Computed values

praseodymium manganese oxide PrMn₇O₁₂ (#148) by r2SCAN+U -> states at the Fermi level per eV per atom of its element (Pr 5d) 0.010, states at the Fermi level per eV per atom of its element (Mn 3d) 0.16, states at the Fermi level per eV per atom of its element (O 2p) 0.070
zirconium manganese palladium phosphide Zr₄MnPdP₂ (#6) by PET-OMat-S (machine-learned potential) -> bulk modulus 135 GPa
Sc3HfPt2 (Pmc21) by DFT (r2SCAN) -> states at the Fermi level per eV per atom of its element (Sc 3d) 0.87, states at the Fermi level per eV per atom of its element (Hf 5d) 0.90, states at the Fermi level per eV per atom of its element (Pt 5d) 0.13
skutterudite Sn₃Ir₂Se₃ by r2SCAN shifted to the HSE06 gap -> refractive index at 589 nm (across c) 4.38, refractive index at 589 nm (along c) 4.39
PrTeCl (#129), hole transport by r2SCAN with spin–orbit coupling (remark: The undoped crystal's own electrons and holes change the coefficient by 10 μV/K or more up to 10¹⁸ per cm³ at 600 K and up to 10¹⁹ at 900 K, and the second set's often at heavier doping and lower temperature too. Those values hang on the gap, and on giving electrons and holes the same relaxation time. r2SCAN usually makes a gap too narrow. In the DFT code and without spin-orbit coupling, HSE06 gives these bands a gap of 1.01 eV) -> Seebeck coefficient at 300 K (doping 1e+18 per cm³) 401 μV/K, Seebeck coefficient at 300 K (doping 1e+19 per cm³) 214 μV/K, Seebeck coefficient at 300 K (doping 1e+20 per cm³) 88 μV/K, Seebeck coefficient at 300 K (doping 1e+21 per cm³) 22 μV/K
W₂Re₂CN (#187) by DFT (PBEsol) -> shear modulus 225 GPa, Young's modulus 569 GPa
Sr-Pd compound Sr₂Pd₃ (#64), (110) surface plane, 9.7 Å film by r2SCAN+D3(BJ)-ATM -> work function 3.12 eV
CuGaO2 (Pna21), (100) surface, ending in O over Ga, O and Cu, from the bulk band edges by DFT (r2SCAN) -> surface ionization energy 5.07 eV